First-principles data

Measurements on WO3 (P21/c) find an electron mass of 0.9 m_e (298 K, approximate value). With r²SCAN, we obtain for alpha-tungstic oxide (P4/nmm) an average electron effective mass of 0.29 mₑ.